Calculated properties

Calculations on orthorhombic CoAsTe (Pmn2$_1$, no. 31) (cell parameters taken from IrAsTe) with DFT (LDA) yield a density of states within about 0.2 eV of the Fermi level of 0.295 states/eV per atom. With AM05, we obtain for tetragonal LaPtGe$_2$Sn (I4mm, no. 107) a density of states within about 0.2 eV of the Fermi level of 0.281 states/eV per atom. With DFT (LDA), we obtain for tetragonal Li$_8$Cu (I4/mmm, no. 139) a density of states within about 0.2 eV of the Fermi level of 0.478 states/eV per atom. Calculations on the monoclinic SrLaGa$_2$ (010) surface (P2$_1$/m, no. 11) (8.7 Å thick) with r2SCAN+SOC yield a density of states within about 0.2 eV of the Fermi level of 0.917 states/eV per atom.